Calculated properties

compound	space group	functional	calculated isolated monolayer bandgap [eV]
Sb2Te2S	#166	r²SCAN+D4	0.95